Hg<sub>2</sub>Cd<sub>5</sub>Te<sub>7</sub> in R3m by Stillinger-Weber (force field) -> unit cell volume (hexagonal axes, Z = 3) 1424 Å³
ThSiC<sub>2</sub> in Cmce by DFT (r2SCAN) -> unit cell volume 454.1 Å³, number of atoms in the cell 32
RbLiUBr6 in P-31c by r²SCAN+U -> unit cell volume 681.8 Å³, number of atoms in the cell 18, volume per atom 37.88 Å³
NbV in P4/nmm by revTPSS -> unit cell volume (4 atoms) 61.52 Å³, volume per atom 15.38 Å³
SnZr<sub>3</sub>Hf<sub>4</sub> in Pmm2 by DFT-PBE -> unit cell volume 182.0 Å³, number of formula units Z 1
C2O in Cmcm by r²SCAN+D4 -> unit cell volume 83.04 Å³, number of atoms in the cell 12
Ba2NF in R-3m by DFT (r2SCAN) -> unit cell volume (hexagonal axes) 275.2 Å³, number of atoms in the cell 12
Os<sub>8</sub>WTaHf<sub>2</sub>Sc<sub>4</sub> in P4/mmm by DFT (r2SCAN) -> unit cell volume 260.0 Å³, number of atoms in the cell 16